Computed values

Task: estimate the r²SCAN+rVV10 with HSE06 band edges result for F-43m AlAs(110) on I-42d CuInS2(110), fit 3.
Answer: valence band offset of AlAs with respect to CuInS₂ 0.0914 eV and conduction band offset of AlAs with respect to CuInS₂ 0.883 eV

Q: What does r²SCAN+rVV10 give for C₁₀H₁₂Cl₄CoN₂ in No. 2?
A: The electron effective mass at 12° from the a axis is 6.8 m_e and the electron effective mass at 12° from the normal to the ac plane is 17 m_e.

Task: estimate the r2SCAN result for AgAuTa₂ in No. 51.
Answer: computed bandgap energy 0.0 eV

Q: What does HSE06 + spin-orbit coupling give for CB electrons in AgSbTeO₆ in No. 163?
A: The thermopower S with 1e+18 carriers/cm³ at 600 K is -451 μV/K, the thermopower S with 1e+19 carriers/cm³ at 600 K is -257 μV/K and the thermopower S with 1e+20 carriers/cm³ at 600 K is -96 μV/K.

Task: estimate the r²SCAN+rVV10 result for the C(0001) (graphite type)/Hf(0001) interface (remark: this method failed its lab check).
Answer: ideal work of separation 1.64 J/m2, W_adh (upper limit 2 × metal surface energy) 1.64 J/m2 and contact angle 104 degrees

Q: What does HSE06 give for Y2TeS2 in Immm?
A: The computed minimum vertical gap between the valence and conduction bands is 2.84 eV, the computed SOC-corrected band gap is 2.46 eV and the computed direct band gap with SOC is 2.80 eV.

Task: estimate the r2SCAN result for Ir₂YB₂ in No. 70 (remark: metallic, and in good metals electrons carry most of the heat).
Answer: Pugh ratio (K/G) 4.21, vl 4.95 km s⁻¹, S-wave velocity VS 2.10 km s⁻¹, vm 2.37 km s⁻¹, Debye temperature TD 289 K and minimum lattice thermal conductivity κ_min 0.85 W/m-K

Q: What does PET-OMat-S (machine-learned potential) give for PtRu₉ in No. 187 (remark: without LO-TO splitting)?
A: The ω_max(Γ) is 260 cm^-1.

Task: estimate the r2SCAN result for Tl₅SbO₅ in No. 36.
Answer: computed bandgap energy 1.7 eV

Task: estimate the r²SCAN+rVV10 result for C12H16N2O12 in P-1.
Answer: average electron effective mass 5.90 m_e

Q: What does r2SCAN give for RhNi₂Ti₃ in No. 10?
A: The ε2^inter(0.5 eV) is 80, the ε2^inter(0.75 eV) is 53, the ε2^inter(1 eV) is 37, the ε2^inter(1.25 eV) is 31, the ε2^inter(1.5 eV) is 24 and the ε2^inter(2 eV) is 17.

Task: estimate the r²SCAN+rVV10 with HSE06 band edges result for the orthorhombic BeSiN₂(100)/tetragonal NbO₂(100) interface.
Answer: valence band offset of BeSiN₂ with respect to NbO₂ -1.71 eV and conduction band offset of BeSiN₂ with respect to NbO₂ 3.28 eV

Q: What does r²SCAN + spin-orbit coupling give for RhCaRbCl₆ in No. 149?
A: The VB spin splitting is 72 meV and the conduction band spin-splitting energy is 1 meV.

Task: estimate the r2SCAN result for PbFePa2O8 in I-4.
Answer: Fe–O nearest-neighbor distance 1.94 Å, Pa–O nearest-neighbor distance 2.18 Å and Pb–O nearest-neighbor distance 2.24 Å

Q: What does HSE06 + spin-orbit coupling give for HgAg₂GeTe₂S₂ in No. 5?
A: The intrinsic S(600 K) along the σ_max axis is -388 μV/K, the intrinsic S(900 K) along the σ_max axis is -277 μV/K, the S (undoped, second-best conducting axis, 600 K) is -404 μV/K, the S (undoped, second-best conducting axis, 900 K) is -294 μV/K, the intrinsic Seebeck coefficient along the least conductive principal axis at 600 K is -496 μV/K and the intrinsic Seebeck coefficient along the least conductive principal axis at 900 K is -335 μV/K.

Q: What does r²SCAN+U give for PuNiCdO₆ in No. 15?
A: The electron effective mass along [010] is 4.4 m_e and the effective mass of electrons at an angle of 2° to the normal of the (100) plane is 12 m_e.

Task: estimate the r²SCAN+rVV10 result for InScBa₂S₅ in No. 36.
Answer: compression modulus 48 GPa

Task: estimate the r2SCAN result for Sn₂Zn₂Mg₂Ca in No. 166.
Answer: EFG tensor eigenvalue Vzz for Sn -3.84 ×10²¹ V/m² and ηQ(Sn) 0.00

Q: What does r2SCAN give for AgCrY₂C in No. 123?
A: The C11 is 193 GPa, the C12 is 27.8 GPa, the C13 is 40.9 GPa, the C33 is 257 GPa, the C44 is 46.2 GPa and the C66 is 44.4 GPa.

Task: estimate the mBEEF result for the point defect P_N in IrSrBN in No. 129 (1 out of 8) (remark: doubtful: it includes the strain energy of another functional's geometry).
Answer: substitution energy 2.2 eV

Task: estimate the optB88-vdW result for CdMg₂S₂Te in No. 8.
Answer: computed bandgap energy 0.0 eV

Task: estimate the r2SCAN result for WMo3 in Cmmm.
Answer: lowest optical phonon frequency at Γ (imaginary shown as negative) 104.9 cm^-1, electron-phonon coupling constant λ 0.378 and electron mean free path at 300 K 13.91 nm

Task: estimate the r2SCAN result for TaSr₂Na₃S₆ in No. 12.
Answer: Ta–S nearest-neighbor distance 2.47 Å, Na–S nearest-neighbor distance 2.82 Å and Sr–S nearest-neighbor distance 2.92 Å

Task: estimate the r²SCAN with HSE06 band edges result for the point defect S_O in monazite-type bismuth(III) phosphate in No. 14 (reduced coordinates (0.18, 0.51, 0.24), position 4e) (remark: further charges may be stable).
Answer: (4+/2+) defect level above the top of the valence band 1.33 eV, (4+/2+) defect level below the bottom of the conduction band 3.99 eV, (2+/0) defect level above the top of the valence band 1.56 eV, (2+/0) defect level below the bottom of the conduction band 3.77 eV, (0/4-) defect level above the top of the valence band 4.97 eV and (0/4-) defect level below the bottom of the conduction band 0.35 eV